Simulation summary

MgGa₂Te₄ (I4̄), electron transport by r2SCAN+SOC => Seebeck coefficient at 600 K (doping 1e+18 per cm³) -574 μV/K, Seebeck coefficient at 600 K (doping 1e+19 per cm³) -378 μV/K, Seebeck coefficient at 600 K (doping 1e+20 per cm³) -203 μV/K, Seebeck coefficient at 600 K (doping 1e+21 per cm³) -92 μV/K
HP-bismuth oxide (P31c), electron transport by r2SCAN+SOC => Seebeck coefficient at 600 K (doping 1e+18 per cm³) -458 μV/K, Seebeck coefficient at 600 K (doping 1e+19 per cm³) -265 μV/K, Seebeck coefficient at 600 K (doping 1e+20 per cm³) -106 μV/K, Seebeck coefficient at 600 K (doping 1e+21 per cm³) -65 μV/K
niobium oxyphosphate (NbO(PO₄)) (P4/n), electron transport by HSE06+SOC => Seebeck coefficient at 600 K (doping 1e+18 per cm³) -790 μV/K, Seebeck coefficient at 600 K (doping 1e+19 per cm³) -592 μV/K, Seebeck coefficient at 600 K (doping 1e+20 per cm³) -395 μV/K, Seebeck coefficient at 600 K (doping 1e+21 per cm³) -207 μV/K
CuPt-ordered GaAs₀.₅P₀.₅, holes in the valence band by HSE06+SOC => Seebeck coefficient at 600 K (doping 1e+18 per cm³) 533 μV/K, Seebeck coefficient at 600 K (doping 1e+19 per cm³) 341 μV/K, Seebeck coefficient at 600 K (doping 1e+20 per cm³) 179 μV/K, Seebeck coefficient at 600 K (doping 1e+21 per cm³) 75 μV/K
As₂SeS₂ (P2₁/c), holes in the valence band by HSE06+SOC => Seebeck coefficient at 600 K (doping 1e+18 per cm³) 664 μV/K, Seebeck coefficient at 600 K (doping 1e+19 per cm³) 466 μV/K, Seebeck coefficient at 600 K (doping 1e+20 per cm³) 272 μV/K, Seebeck coefficient at 600 K (doping 1e+21 per cm³) 106 μV/K
lanthanum aluminate (LaAlO₃) (I4/mcm), holes in the valence band by HSE06+SOC => Seebeck coefficient at 600 K (doping 1e+18 per cm³) 824 μV/K, Seebeck coefficient at 600 K (doping 1e+19 per cm³) 626 μV/K, Seebeck coefficient at 600 K (doping 1e+20 per cm³) 429 μV/K, Seebeck coefficient at 600 K (doping 1e+21 per cm³) 238 μV/K
Sr2MgMoO6 (I4/m), electrons by r2SCAN+SOC => Seebeck coefficient at 600 K (doping 1e+18 per cm³) -739 μV/K, Seebeck coefficient at 600 K (doping 1e+19 per cm³) -541 μV/K, Seebeck coefficient at 600 K (doping 1e+20 per cm³) -345 μV/K, Seebeck coefficient at 600 K (doping 1e+21 per cm³) -164 μV/K
β-lithium arsenate, holes in the valence band by r2SCAN+SOC => Seebeck coefficient at 600 K (doping 1e+18 per cm³) 834 μV/K, Seebeck coefficient at 600 K (doping 1e+19 per cm³) 636 μV/K, Seebeck coefficient at 600 K (doping 1e+20 per cm³) 439 μV/K, Seebeck coefficient at 600 K (doping 1e+21 per cm³) 249 μV/K
lithium peroxide (Li₂O₂) (P6̄2m), electron transport by HSE06+SOC => Seebeck coefficient at 600 K (doping 1e+18 per cm³) -749 μV/K, Seebeck coefficient at 600 K (doping 1e+19 per cm³) -550 μV/K, Seebeck coefficient at 600 K (doping 1e+20 per cm³) -354 μV/K, Seebeck coefficient at 600 K (doping 1e+21 per cm³) -175 μV/K
Sr6TeSe2S3 (C2/m), holes by HSE06+SOC => Seebeck coefficient at 600 K (doping 1e+18 per cm³) 559 μV/K, Seebeck coefficient at 600 K (doping 1e+19 per cm³) 362 μV/K, Seebeck coefficient at 600 K (doping 1e+20 per cm³) 179 μV/K, Seebeck coefficient at 600 K (doping 1e+21 per cm³) 46 μV/K
KCd(NO2)3 (R3), electrons by HSE06+SOC (remark: The electrons are so heavy that they may hop rather than move in bands, which the calculation assumes) => Seebeck coefficient at 600 K (doping 1e+18 per cm³) -854 μV/K, Seebeck coefficient at 600 K (doping 1e+19 per cm³) -655 μV/K, Seebeck coefficient at 600 K (doping 1e+20 per cm³) -456 μV/K, Seebeck coefficient at 600 K (doping 1e+21 per cm³) -256 μV/K
Sc2O2S (P63/mmc), electrons by r2SCAN+SOC => Seebeck coefficient at 600 K (doping 1e+18 per cm³) -620 μV/K, Seebeck coefficient at 600 K (doping 1e+19 per cm³) -422 μV/K, Seebeck coefficient at 600 K (doping 1e+20 per cm³) -230 μV/K, Seebeck coefficient at 600 K (doping 1e+21 per cm³) -78 μV/K
Ti₂Sn (P6₃/mmc), electron transport by r2SCAN+SOC (remark: The undoped crystal's own electrons and holes change the coefficient by 10 μV/K or more up to 10²¹ per cm³ at 300 K, up to 10²¹ at 600 K and up to 10²¹ at 900 K, and the second set's often at heavier doping and lower temperature too. Those values, of which some even have their sign reversed, hang on the overlap, and on giving electrons and holes the same relaxation time. HSE06 gives these bands no gap) => Seebeck coefficient at 600 K (doping 1e+18 per cm³) 8 μV/K, Seebeck coefficient at 600 K (doping 1e+19 per cm³) 7 μV/K, Seebeck coefficient at 600 K (doping 1e+20 per cm³) 2 μV/K, Seebeck coefficient at 600 K (doping 1e+21 per cm³) -45 μV/K
LiTa₃O₈ (C2/c), holes in the valence band by HSE06+SOC => Seebeck coefficient at 600 K (doping 1e+18 per cm³) 728 μV/K, Seebeck coefficient at 600 K (doping 1e+19 per cm³) 530 μV/K, Seebeck coefficient at 600 K (doping 1e+20 per cm³) 334 μV/K, Seebeck coefficient at 600 K (doping 1e+21 per cm³) 156 μV/K
cubic lead titanate (Pm3̄m), electron transport by HSE06+SOC => Seebeck coefficient at 600 K (doping 1e+18 per cm³) -741 μV/K, Seebeck coefficient at 600 K (doping 1e+19 per cm³) -543 μV/K, Seebeck coefficient at 600 K (doping 1e+20 per cm³) -345 μV/K, Seebeck coefficient at 600 K (doping 1e+21 per cm³) -150 μV/K
SrTe₃O₈ (P4₂/m), electron transport by HSE06+SOC => Seebeck coefficient at 600 K (doping 1e+18 per cm³) -630 μV/K, Seebeck coefficient at 600 K (doping 1e+19 per cm³) -432 μV/K, Seebeck coefficient at 600 K (doping 1e+20 per cm³) -242 μV/K, Seebeck coefficient at 600 K (doping 1e+21 per cm³) -93 μV/K
Ba2OBr2 (Ibam), holes by r2SCAN+SOC => Seebeck coefficient at 600 K (doping 1e+18 per cm³) 782 μV/K, Seebeck coefficient at 600 K (doping 1e+19 per cm³) 584 μV/K, Seebeck coefficient at 600 K (doping 1e+20 per cm³) 386 μV/K, Seebeck coefficient at 600 K (doping 1e+21 per cm³) 196 μV/K
Pb₃Zr₂TiO₉ (Cm), holes in the valence band by HSE06+SOC => Seebeck coefficient at 600 K (doping 1e+18 per cm³) 600 μV/K, Seebeck coefficient at 600 K (doping 1e+19 per cm³) 402 μV/K, Seebeck coefficient at 600 K (doping 1e+20 per cm³) 211 μV/K, Seebeck coefficient at 600 K (doping 1e+21 per cm³) 83 μV/K
C₆H₈AgN₃O₂ (P2₁), electron transport by r2SCAN+SOC => Seebeck coefficient at 600 K (doping 1e+18 per cm³) -715 μV/K, Seebeck coefficient at 600 K (doping 1e+19 per cm³) -517 μV/K, Seebeck coefficient at 600 K (doping 1e+20 per cm³) -318 μV/K, Seebeck coefficient at 600 K (doping 1e+21 per cm³) -121 μV/K
NaCu₃Te₂ (R3̄m), electron transport by HSE06+SOC => Seebeck coefficient at 600 K (doping 1e+18 per cm³) -345 μV/K, Seebeck coefficient at 600 K (doping 1e+19 per cm³) -182 μV/K, Seebeck coefficient at 600 K (doping 1e+20 per cm³) -142 μV/K
LiSr₂Si₃ (Fddd), holes in the valence band by HSE06+SOC => Seebeck coefficient at 600 K (doping 1e+18 per cm³) 5 μV/K, Seebeck coefficient at 600 K (doping 1e+19 per cm³) 13 μV/K, Seebeck coefficient at 600 K (doping 1e+20 per cm³) 77 μV/K, Seebeck coefficient at 600 K (doping 1e+21 per cm³) 62 μV/K
Sc₄OsCl₄ (C2/c), electron transport by HSE06+SOC => Seebeck coefficient at 600 K (doping 1e+18 per cm³) -794 μV/K, Seebeck coefficient at 600 K (doping 1e+19 per cm³) -596 μV/K, Seebeck coefficient at 600 K (doping 1e+20 per cm³) -398 μV/K, Seebeck coefficient at 600 K (doping 1e+21 per cm³) -199 μV/K
yttrium fluorosulfide (YSF) (P6₃/mmc), electron transport by r2SCAN+SOC => Seebeck coefficient at 600 K (doping 1e+18 per cm³) -657 μV/K, Seebeck coefficient at 600 K (doping 1e+19 per cm³) -459 μV/K, Seebeck coefficient at 600 K (doping 1e+20 per cm³) -265 μV/K, Seebeck coefficient at 600 K (doping 1e+21 per cm³) -104 μV/K
KSn(SO4)F (P-1), electrons by HSE06+SOC => Seebeck coefficient at 600 K (doping 1e+18 per cm³) -723 μV/K, Seebeck coefficient at 600 K (doping 1e+19 per cm³) -525 μV/K, Seebeck coefficient at 600 K (doping 1e+20 per cm³) -330 μV/K, Seebeck coefficient at 600 K (doping 1e+21 per cm³) -145 μV/K